Simulation summary

| formula | space group | theory | result |
|---|---|---|---|
| hexagonal indium zinc sulfide | P6_3mc | r²SCAN+rVV10 | elastic shear modulus 21 GPa; elastic modulus (E) 55 GPa |
| Au6Sn2Si | P2_1/c | r²SCAN | number of electrons in occupied 3p states per Si atom 3.0; centre of gravity of the occupied Si 3p states with respect to the Fermi energy -4.65 eV |
| TaWIr2 | Pmma | r²SCAN | number of electrons in occupied 5d states per Ta atom 3.9; centre of gravity of the occupied Ta 5d states with respect to the Fermi energy -3.13 eV; number of electrons in occupied 5d states per W atom 4.9; centre of gravity of the occupied W 5d states with respect to the Fermi energy -3.18 eV; number of electrons in occupied 5d states per Ir atom 7.9; centre of gravity of the occupied Ir 5d states with respect to the Fermi energy -3.56 eV |
| C11H9CuN2O6P | P-1 | r²SCAN+rVV10 shifted to the HSE06 gap | principal refractive index at 589 nm (39° from a) 1.58; refractive index for 589 nm light polarised at an angle of 40° to the b-axis 1.90; 589 nm refractive index for polarization 52° off the c-axis 1.99 |